Simulation summary

| formula | space group | system | functional | Eg used (HSE06+SOC) [eV] |
|---|---|---|---|---|
| chalcopyrite LiInTe2 | - | - | r2SCAN's bands fitted to HSE06's (with spin-orbit coupling) | 1.98 |
| HgTe6 | C2 | temperature: 300, bands: hse06, carriers: holes, doping: 19 | r2SCAN's bands fitted to HSE06's (with spin-orbit coupling) | 0.98 |
| tetragonal Ag1 Al1 Ge1 Te4 | No. 82 | temperature: 600, bands: hse06, carriers: holes, doping: 19 | r2SCAN's bands fitted to HSE06's (with spin-orbit coupling) | 0.71 |
| tetragonal Cd1 Hg1 Mg2 Se4 | No. 121 | - | r2SCAN's bands fitted to HSE06's (with spin-orbit coupling) | 1.88 |